Calculated properties

[r2SCAN+U] NiHf₂O₆ (space group P1̄): cell volume (Z = 4) = 394.6 Å³
[r²SCAN] Rb₂Ag₂Zn (space group Immm): cell volume = 312.9 Å³, number of formula units Z = 2
[r²SCAN] Cd3Be2Se5 (space group Imm2): cell volume (Z = 2) = 472.0 Å³
[r2SCAN+U] BiFe(AsO₄)₂ (space group I4̄m2): cell volume (24 atoms) = 303.8 Å³